Calculations on C1 Ga1 Hf2 in R-3m with DFT-r2SCAN yield a cell volume V (hexagonal axes) of 193.5 Å³ and a number of formula units Z of 3. With DFT-r2SCAN, we obtain for zeta-diniobium pentoxide a volume of the conventional unit cell (Z = 4) of 338.0 Å³.